First-principles data

BaW2O4(PO4)2 (space group #14) by r2SCAN + spin-orbit coupling => valence spin splitting 0.00 meV, valence spin splitting coefficient α 0.00 eV Å, conduction spin splitting 0.00 meV, conduction spin splitting coefficient α 0.00 eV Å
TlGeClF2 (space group #11) by r2SCAN + spin-orbit coupling => valence spin splitting 0.00 meV, valence spin splitting coefficient α 0.00 eV Å, conduction spin splitting 0.00 meV, conduction spin splitting coefficient α 0.00 eV Å
CsRbTeF6 (space group #143) by r2SCAN + spin-orbit coupling => valence spin splitting 3 meV, conduction spin splitting 110 meV
Ta2RuPdSn2 (space group #122) by r2SCAN + spin-orbit coupling => valence spin splitting 71 meV, valence spin splitting coefficient α 0.18 eV Å, conduction spin splitting 8 meV
C14H22N8O12 (space group #2) by r2SCAN + spin-orbit coupling => valence spin splitting 0.00 meV, valence spin splitting coefficient α 0.00 eV Å, conduction spin splitting 0.00 meV, conduction spin splitting coefficient α 0.00 eV Å
C16H12Ca3N2O16 (space group #2) by r2SCAN + spin-orbit coupling => valence spin splitting 0.00 meV, valence spin splitting coefficient α 0.00 eV Å, conduction spin splitting 0.00 meV, conduction spin splitting coefficient α 0.00 eV Å
Ac3Ta2N5S2 (space group #139) by r2SCAN + spin-orbit coupling => valence spin splitting 0.00 meV, valence spin splitting coefficient α 0.00 eV Å, conduction spin splitting 0.00 meV, conduction spin splitting coefficient α 0.00 eV Å
Sr3AsP (space group #14) by r2SCAN + spin-orbit coupling => valence spin splitting 0.00 meV, valence spin splitting coefficient α 0.00 eV Å, conduction spin splitting 0.00 meV, conduction spin splitting coefficient α 0.00 eV Å